First-principles data

At the PBE level, hexagonal KPd3As4 in P6/mmm, no. 191 shows a total spin moment per formula unit of 0.00 μB.